First-principles data

At the DFT (PBE) level, ilmenite CdTiO3 [R-3] shows a volume of the unit cell (hexagonal axes) of 367.7 Å³ and a number of atoms in the cell of 30.
At the r2SCAN meta-GGA level, Cu2LaKSb2S6 [Pmn21, no. 31] shows a unit cell volume of 573.1 Å³ and a number of formula units Z of 2.
At the r2SCAN meta-GGA level, GaSb shows a unit cell volume (8 atoms) of 230.8 Å³ and a volume per atom of 28.85 Å³.
At the DFT (PBEsol) level, InSn3O [Pm-3m, no. 221] shows a unit cell volume of 112.6 Å³ and a number of formula units Z of 1.
At the DFT (PBE) level, LiCl [F-43m, no. 216] shows a conventional cell volume of 168.1 Å³ and a number of formula units Z of 4.
According to HSE12s+SOC, Sc5LuN6 [P-3m1, no. 164] has a unit-cell volume of 139.3 Å³ and a number of formula units Z of 1.
At the r2SCAN meta-GGA level, Co2HfGa [Fm-3m] shows a unit cell volume of 218.2 Å³ and a number of formula units Z of 4.
At the DFT (PBEsol) level, K2SiAs2 [Ibam] shows a cell volume V of 579.9 Å³ and a number of atoms in the cell of 20.
At the r²SCAN+rVV10 level, HgMgSi2As4 [I-4, no. 82] shows a unit cell volume of 374.9 Å³ and a number of atoms in the cell of 16.
According to DFT (PBE), Cd5Hg3Te8 [Cm] has a unit cell volume of 1168 Å³ and a number of formula units Z of 2.
At the MACE-MPA-0 (machine-learned potential) level, HfMo3Ti2N6 [P3m1] shows a unit-cell volume (12 atoms) of 123.8 Å³.
At the DFT (PBE) level, Mo3C2 [Pnma, no. 62] shows a unit-cell volume of 226.2 Å³ and a number of formula units Z of 4.
At the DFT (PBE) level, PbSi7 [I-42m, no. 121] shows a unit-cell volume of 359.0 Å³, a number of formula units Z of 2 and a volume per atom of 22.44 Å³.
According to r²SCAN+rVV10, CuTl3Cs3Br8 [C2/m, no. 12] has a unit-cell volume (30 atoms) of 1232 Å³.
At the r2SCAN meta-GGA level, AgNa2K3F9 [C2/m, no. 12] shows a unit cell volume (30 atoms) of 460.5 Å³.
At the r2SCAN meta-GGA level, LiV2ReO9 [P2] shows a unit-cell volume of 187.6 Å³ and a number of atoms in the cell of 13.
According to DFT (PBEsol), Ni4Pd4Rh [I4/mmm, no. 139] has a cell volume of 230.1 Å³ and a number of formula units Z of 2.
At the MS2 level, Cs2K2SSe [P4mm, no. 99] shows a unit cell volume (6 atoms) of 237.7 Å³ and a volume per atom of 39.62 Å³.
According to DFT-LDA, PbSi2 [P3m1, no. 156] has a unit-cell volume of 294.8 Å³, a number of formula units Z of 4 and a volume per atom of 24.57 Å³.
At the DFT (PBE) level, WTa4SiB2 [I4/mcm, no. 140] shows a unit cell volume of 441.9 Å³ and a number of atoms in the cell of 32.
At the rev-vdW-DF2 level, NbTaSeTe3 [P3m1] shows a conventional cell volume of 154.4 Å³ and a number of formula units Z of 1.
According to MACE-MPA-0 (machine-learned potential), Sn4GePb3 [P3m1] has a unit cell volume (8 atoms) of 291.2 Å³.
According to MS-B86bl, UHfN2 [P4/mmm, no. 123] has a unit cell volume (4 atoms) of 50.80 Å³ and a volume per atom of 12.70 Å³.
At the r²SCAN+rVV10 level, In4As3P [P-43m] shows a unit cell volume of 219.6 Å³ and a number of formula units Z of 1.
At the SevenNet-l3i5 (machine-learned potential) level, Ca2FeSbO6 [P21/m] (remark: not the ground state) shows a volume of the conventional unit cell (20 atoms) of 242.5 Å³ and a volume per atom of 12.13 Å³.
At the DFT-LDA level, NaICl2 [R-3m, no. 166] shows a cell volume V (hexagonal axes) of 327.4 Å³, a number of atoms in the cell of 12 and a volume per atom of 27.28 Å³.
According to RPBE, Fe2YbO4 [R-3m, no. 166] has a unit-cell volume (hexagonal axes, Z = 3) of 270.9 Å³.
According to mBEEF, FeCN2 [P63/mmc, no. 194] (remark: not the ground state) has a unit-cell volume of 84.82 Å³ and a number of formula units Z of 2.
At the r2SCAN meta-GGA level, Li3WO5H [P-1, no. 2] shows a cell volume V (Z = 2) of 182.2 Å³.
At the DFT (PBE) level, NiCoRuSi6 [I4mm, no. 107] shows a volume of the conventional unit cell of 247.3 Å³, a number of formula units Z of 2 and a volume per atom of 13.74 Å³.
At the WC level, Fe6AlSn [P4/mmm] shows a unit cell volume (Z = 1) of 98.18 Å³.
At the r2SCAN meta-GGA level, In2PtAg [P4/mmm] shows a unit cell volume of 75.45 Å³ and a number of formula units Z of 1.